Calculated properties

Ag / DFT-PBEsol / phonon-limited resistivity at 300 K: 2 μΩ cm; vs experimental value: resistivity = 1.63 μΩ cm (293 K)
Nd2Zn5Sn in Cmcm / DFT-r2SCAN / phonon-limited resistivity at 300 K: 56 μΩ cm
BaMg2Si2 in I4/mmm / DFT-r2SCAN / phonon-limited resistivity at 300 K: 65 μΩ cm
YTa2Ga4 in I4/mmm / DFT-PBEsol / phonon-limited resistivity at 300 K: 30 μΩ cm
Pt3Rh in P-6m2 / DFT-PBEsol (remark: doubtful) / phonon-limited resistivity at 300 K: 18 μΩ cm
HfNbC2 in R-3m, +3% (11-20) biaxial strain / DFT-r2SCAN / phonon-limited resistivity at 300 K: 32 μΩ cm
PtAg2Cu4 in I4/mmm / DFT-PBEsol / phonon-limited resistivity at 300 K: 6 μΩ cm
Ca2VIr3 in P6_3/mmc / DFT-r2SCAN / phonon-limited resistivity at 300 K: 36 μΩ cm
Ag2Al in P-62m / DFT-PBEsol / phonon-limited resistivity at 300 K: 7 μΩ cm; vs experimental value: Ag2Al (P63/mmc): resistivity = 29.7 μΩ cm (298 K)
Zr2Mo3Al in R-3m / DFT-PBEsol / phonon-limited resistivity at 300 K: 23 μΩ cm
Ca2Pd2Cd in Immm / DFT-r2SCAN / phonon-limited resistivity at 300 K: 8 μΩ cm
Ti2Pd3Pt3 in P6_3/mmc / DFT-PBEsol / phonon-limited resistivity at 300 K: 24 μΩ cm